Simulation summary

With HSE03+SOC, we obtain for K5AuO2S (space group P4/mmm) a cell volume V of 250.3 Å³ and a number of atoms in the cell of 9.
With GFN1-xTB (tight binding), we obtain for monoclinic Co3Ni5Si8 (space group Pm) a cell volume V (16 atoms) of 210.2 Å³.
With PBEsol, we obtain for monoclinic TiSiGe (space group Pm) a cell volume V (6 atoms) of 88.78 Å³.
With rVV10, we obtain for Mo3Se4 (space group R-3m) (remark: not the ground state) a cell volume V (hexagonal axes) of 462.1 Å³, a number of formula units Z of 3 and a volume per atom of 22.01 Å³.
Calculations on BiS2 (space group C2/m) with HSE06+D3 yield a cell volume V (24 atoms) of 578.7 Å³.
Calculations on rhombohedral Ba3B2Te6 (space group R-3c) with r2SCAN yield a cell volume V (hexagonal axes) of 2474 Å³, a number of atoms in the cell of 66 and a volume per atom of 37.49 Å³.
With MACE-MPA-0 (machine-learned potential), we obtain for tetragonal Li6O2ClI (space group P4/mmm) a cell volume V (10 atoms) of 134.0 Å³.
With HSEsol, we obtain for Ti4GaC2Se (space group P-6m2) a cell volume V (8 atoms) of 104.4 Å³ and a volume per atom of 13.05 Å³.